First-principles data

Q: What does PBE give for a lead substitutional on scandium (PbSc) in AlInN₄Sc₂ (space group C2/m) (1-in-8 replacement)?
A: The lattice constant a is 10.48 Å, the lattice constant b is 3.204 Å, the lattice constant c is 5.575 Å, the mean distance from the doped site to its 6 nearest neighbours is 2.413 Å and the change in volume per atom is 2.949 %.